Computed values

Formula  Space group  Theory  Remark  Result
La2Ru3Sn  R-3m  GGA-PBEsol  -  unit cell volume (hexagonal axes) 354.1 Å³; number of formula units Z 3
ZrSnSi2O8  Immm, No. 71  rigid-ion Morse (force field)  -  unit cell volume 247.5 Å³; number of formula units Z 2
mullite-type Bi2Ga4O9  -  r2SCAN+rVV10  -  cell volume V (Z = 2) 385.5 Å³
elpasolite Cs2LiYCl6  Fm-3m, No. 225  r2SCAN meta-GGA  -  conventional cell volume 1152 Å³; number of formula units Z 4
rubidium niobium chloride RbNbCl6  R-3m, No. 166  r2SCAN meta-GGA  -  unit cell volume (hexagonal axes) 703.9 Å³; number of atoms in the cell 24; volume per atom 29.33 Å³
InMo6Se4S4  P1, No. 1  r2SCAN+rVV10  -  cell volume 295.7 Å³; number of atoms in the cell 15; volume per atom 19.71 Å³
Na3Ba2CaP2Bi  Amm2, No. 38  AM05  -  volume of the conventional unit cell (18 atoms) 516.4 Å³
Ti-Fe-Co-Au compound TiFe2Co2Au  Imm2, No. 44  r2SCAN meta-GGA  doubtful  conventional cell volume 156.7 Å³; number of formula units Z 2
Sr-Tl compound SrTl3  Pm-3m, No. 221  GGA-PBEsol  -  unit cell volume (Z = 1) 115.8 Å³
Ti5Pt3  P-4m2  r2SCAN meta-GGA  -  unit cell volume 124.6 Å³; number of formula units Z 1
silver bismuth iodide AgBiI4  Imma, No. 74  PET-OMAD-S+D3(BJ) (machine-learned potential)  -  conventional cell volume 803.0 Å³; number of atoms in the cell 24
Tm3CoGa8Ge2  Pmmm  GGA-PBE  -  unit cell volume (Z = 1) 264.0 Å³
Ag16InAl8B7S32  I-4, No. 82  B3LYP  -  volume of the conventional unit cell (128 atoms) 2572 Å³
zirconium titanium bismuth phosphide ZrTi3Bi2P2  P3m1, No. 156  PET-MAD-S 1.6 (machine-learned potential)  -  cell volume 156.0 Å³; number of atoms in the cell 8
zirconium palladium antimonide Zr4Pd5Sb5  I-4, No. 82  r2SCAN meta-GGA  -  cell volume 633.6 Å³; number of atoms in the cell 28
CaZn  Pnma  DFT-LDA  -  cell volume 193.1 Å³; number of formula units Z 4; volume per atom 24.14 Å³